[r²SCAN] Au₃Ba₂Ga₄Si in P-4m2, tetragonal: DOS(E_F) (with SOC) = 0.51 per eV per atom